Q: What does r2SCAN give for tetragonal Al4Ni2ZnZr (#139)?
A: The energy of formation is -0.57 eV per atom.

Q: What does r2SCAN give for orthorhombic Pd2SiTb (#62)?
A: The energy of formation is -1.02 eV per atom.

Q: What does r²SCAN+U give for rhombohedral Mn2O6SnTi (#146)?
A: The energy of formation is -2.37 eV per atom.

Task: estimate the MACE-MPA-0 (machine-learned potential) result for rhombohedral Ir2Nb3Ta3 (#155).
Answer: energy of formation -0.43 eV per atom

Q: What does r²SCAN+rVV10 give for Sr4Pd3Bi8 (P-4m2)?
A: The energy of formation is -0.61 eV per atom.

Q: What does r2SCAN give for monoclinic La3O10Tc2 (#12)?
A: The energy of formation is -2.74 eV per atom.

Task: estimate the rMS-RPBEl result for hexagonal Al3Cu2Lu (#191) (remark: doubtful: it includes the strain energy of another functional's geometry).
Answer: energy of formation -0.39 eV per atom

Q: What does PBEsol give for TaNbRuCu (P2/m)?
A: The energy of formation is -0.07 eV per atom.

Q: What does r2SCAN give for a random alloy of Al2.5Fe1.5C3 (#166)?
A: The energy of formation is 0.17 eV per atom.

Task: estimate the r2SCAN result for SrAu4Ge3 (P4/mmm).
Answer: energy of formation -0.29 eV per atom

Q: What does r2SCAN give for Mg2HfPt3 (P-3m1)?
A: The energy of formation is -1.00 eV per atom.

Task: estimate the TM result for D019 Ir3Mo (remark: doubtful: it includes the strain energy of another functional's geometry).
Answer: energy of formation -0.33 eV per atom